With r2SCAN + SOC, we obtain for La3CuSnSe7 (P63) a thermoelectric power of the undoped crystal parallel to the a axis at 900 K of 81 uV/K and a Seebeck tensor component S_cc at 900 K without doping of -685 uV/K.
With r2SCAN+rVV10 with HSE06 band edges, we obtain for the pyrochlore Ca2Ta2O7(110)/pyrochlore La2Zr2O7(110) interface a valence band offset of Ca2Ta2O7 with respect to La2Zr2O7 of 1.51 eV and a conduction band offset of Ca2Ta2O7 with respect to La2Zr2O7 of -0.328 eV.
With r2SCAN+U+rVV10, we obtain for KFeBr3 (Pnma) (at 300 K) a κ_L along a of 0.70 W/mK, a κ_ph ∥ b of 1.5 W/mK and a lattice thermal conductivity κ_l in the c direction of 0.63 W/mK.
With DFT-r2SCAN, we obtain for LiThF5 (I41/a) a bulk modulus of 83 GPa.
Calculations on YCu2Te3 (C2/m) with r2SCAN+rVV10 yield an Y-site V_zz of -3.14 ×10²¹ V/m² and a η of the EFG at Y of 0.09.
With DFT-r2SCAN, we obtain for Tl2CaO4 (Cmcm) an elastic constant C11 of 212 GPa, an elastic constant C12 of 75.3 GPa, an elastic constant C13 of 83.0 GPa, an elastic constant C22 of 209 GPa, an elastic constant C23 of 111 GPa and an elastic constant C33 of 198 GPa.
Calculations on Hf3PtS2Se6 (P2/m) (+1% uniaxial strain along [010]) with HSE06+D3 yield a calculated bandgap energy of 0.9 eV.
With r2SCAN+SOC, we obtain for the (100) facet of TiRhPtAu (I-4m2) (7.9 Å film) (remark: doubtful: it includes the strain energy of another functional's geometry) a γ_surf of 2.2 J/m^2.
With r2SCAN+D4, we obtain for Li2HgBr4 (I-42m) (at 1 GPa) a lowest zone-centre optic mode frequency (negative when imaginary) of 42.96 cm⁻¹, an average electronic part of the relative permittivity of 3.538, a static refractive index n(0) averaged over directions of 1.881 and a Δn (n_e − n_o) of -0.021.
With DFT-r2SCAN, we obtain for silicon zinc oxide glass (Zn/(Si+Zn) = 0.2) (remark: a learned potential made the glass) a dielectric constant κ (static) of 4.961.
With r2SCAN+rVV10 shifted to the HSE06 gap, we obtain for KLi2SbI6 (R-3) a direct optical absorption onset E_onset at 1 μm⁻¹ of 3.37 eV, a calculated optical absorption onset relative to E_g of 0.07 eV, a direct optical absorption onset E_onset at 10 μm⁻¹ of 3.37 eV, a direct-transition absorption coefficient α(589 nm) of 0.00 per μm and an ideal solar cell efficiency for a 0.5 μm thick absorber with direct absorption only of 1.9 %.
With DFT-HSE06, we obtain for H at an interstitial site (H_i) in Ba2AlNbO6 (Fm-3m) (remark: further charges may be stable) a charge-state transition level (+/0) referenced to the VBM of 3.77 eV and a charge-state transition level (+/0) under the CBM of 0.72 eV.
With DFT-r2SCAN, we obtain for CaP2S6 (C2/c) (at 300 K) a lattice thermal conductivity of 1.1 W/mK, a lattice thermal conductivity without isotope scattering of 1.1 W/mK, a phonon thermal conductivity for a grain size of 100 nm of 0.99 W/mK, a lattice thermal diffusivity of 0.76 mm²/s, a ρc_v of 1.48 MJ/(m³ K) and a specific-heat-weighted anharmonic phonon linewidth in percent of frequency of 3.6.
Calculations on SrSnO3 (Imma) (+2.25% shear strain between [010] and [100]) with DFT-PBEsol yield a static dielectric constant κ of 20. Measurements on unstrained SrSnO3 (Pnma) find a static permittivity of 12 (ceramic).
Calculations on the (331) facet of PtSi2 (Fm-3m) with DFT-r2SCAN yield a work function φ of 4.8 eV.
Calculations on positive charge carriers (holes) in SrBi2ZrO6 (R3) with r2SCAN + SOC (remark: The holes are so heavy that they may hop rather than move in bands, which the calculation assumes) yield a thermopower at 300 K for a doping level of 1e+18 cm⁻³ of 768 uV/K, a thermopower at 300 K for a doping level of 1e+19 cm⁻³ of 569 uV/K, a thermopower at 300 K for a doping level of 1e+20 cm⁻³ of 371 uV/K and a thermopower at 300 K for a doping level of 1e+21 cm⁻³ of 171 uV/K.